r²SCAN predicts that BaCmSi4N7 (#186) has a hull distance of 36 meV per atom, a cohesive energy Ec of 5.84 eV/atom, a density of 6.11 g/cm^3, a M_tot of 0.00 μB per formula unit and a ΔHf (incl. SOC) of -1.378 eV/atom.

r²SCAN predicts that barium selenite (#11) has a hull distance of 0.0 meV per atom, a cohesive energy Ec of 4.68 eV/atom and a density of 5.02 g/cm^3.

r²SCAN+rVV10 gives C5H5NO3S (#14) a hull distance of 229 meV per atom, a cohesive energy Ec of 4.86 eV/atom and a density of 1.87 g/cm^3.

r²SCAN+rVV10 gives GeNb2Se4 (#14) a hull distance of 20 meV per atom, a cohesive energy Ec of 4.90 eV/atom and a density of 6.16 g/cm^3.

r²SCAN predicts that ordered Na0.5Li0.5CaF3 (#146) has a hull distance of 82 meV per atom, a cohesive energy Ec of 4.90 eV/atom and a density of 2.80 g/cm^3.

r²SCAN+rVV10 gives NpGeBr6 (#12) a hull distance of 83 meV per atom, a cohesive energy Ec of 3.44 eV/atom, a density of 5.03 g/cm^3 and a ΔHf (incl. SOC) of -1.203 eV/atom.

r²SCAN+rVV10 predicts that RbPu2Cl7 (#65) has a hull distance of 67 meV per atom, a cohesive energy Ec of 4.17 eV/atom, a density of 4.23 g/cm^3 and a ΔHf (incl. SOC) of -2.408 eV/atom.

r²SCAN predicts that cubic double perovskite Ba2HoOsO6 (remark: 4f levels left out) has a hull distance of 0.0 meV per atom, a density of 8.28 g/cm^3, a total moment (4f moments not included) of 0.00 μB per formula unit and a ΔHf (incl. SOC) of -2.791 eV/atom.

r²SCAN gives aluminium monoxycarbide (#33) a hull distance of 82 meV per atom, a cohesive energy Ec of 5.84 eV/atom and a density of 3.06 g/cm^3. In experiments on Al2CO (wurtzite type, P63mc), the density is 3.09 g/cm³ (X-ray density, x-ray diffraction).

r²SCAN predicts that Sr5AgAu (#11) has a hull distance of 39 meV per atom, a cohesive energy Ec of 2.48 eV/atom, a density of 4.23 g/cm^3 and a ΔHf (incl. SOC) of -0.305 eV/atom.

r²SCAN+rVV10 gives C23H16 (#2) a hull distance of 149 meV per atom, a cohesive energy Ec of 5.49 eV/atom and a density of 1.34 g/cm^3.

r²SCAN gives Cs2H3AsSeO8 (#2) a hull distance of 4 meV per atom, a cohesive energy Ec of 3.78 eV/atom and a density of 3.59 g/cm^3.